Computed values

## Cu2GaBS4 [I-4], at 300 K
r2SCAN results
frequency below which heat is carried in 100 nm grains (50%): 61 cm-1
frequency below which heat is carried in 100 nm grains (90%): 98 cm-1

## Lu5ScIrO12 [P1]
r2SCAN results
magnetic moment: 0.16 μB/atom

## KAg2AcI6 (potassium silver actinium iodide) [R-3]
r2SCAN+rVV10 results
field gradient Vzz (K): 0.114 ×10²¹ V/m²
field gradient's asymmetry (K): 0.00
quadrupole coupling size (K): 0.167 MHz
highest NQR line (K): 0.083 MHz
field gradient Vzz (Ag): 13.3 ×10²¹ V/m²
field gradient's asymmetry (Ag): 0.00

## Cu2ZrTe3 (copper zirconium telluride) [C2/m], Nb atom occupying a Zr lattice site (Nb(Zr))
r2SCAN+rVV10 with HSE06 band edges results
unpaired electrons (charge +1): 0.00
unpaired electrons (charge 0): 1

## Ge1 Se1 Te1 [Immm]
r2SCAN+rVV10 results
interband ε2 (3 eV): 7.3
interband ε2 (5 eV): 9.0

## AlInAs2(100) [zincblende (110)]/rhombohedral BaTiO3(11-20)
r2SCAN+rVV10 with HSE06 band edges results
valence offset (film less substrate): 3.50 eV
conduction offset (film less substrate): 1.23 eV

## intermetallic BaCa2Bi2 [P-3m1]
r2SCAN+rVV10 results
rms displacement along one axis at 0 K (Ba): 0.043 Å
rms displacement along one axis at 0 K (Ca): 0.056 Å
rms displacement along one axis at 0 K (Bi): 0.038 Å

## Ba2ThPuS6 (barium thorium plutonium sulfide) [P21/c]
HSE06 results
computed band gap: 1.96 eV

## B1 Ca1 N1 Ru1 [P4/nmm]
r2SCAN results
interband ε2 (3 eV): 8.7
interband ε2 (5 eV): 5.2

## intermetallic Sr2CaPt4Zn3 [P-4m2]
r2SCAN results
states at the Fermi level: 0.40 per eV per atom

## Ba5La3Ga4O16 (barium lanthanum gallium oxide) [P1]
r2SCAN results
density: 6.13 g/cm³

## B2 NiMn [Pm-3m]
PBEsol results
density of states within about 0.4 eV of the Fermi level: 0.805 states/eV per atom
spin polarisation near the Fermi level: -41.80 %
largest spin moment on one atom: 3.422 μB